Calculations on AgZr2Se4 (space group Fd-3m) with DFT-HSE06 yield a calculated E_gap of 0.00 eV. With DFT-r2SCAN, we obtain for CuAsO4 (space group Cmcm) a G of 59 GPa and a modulus of elasticity of 146 GPa.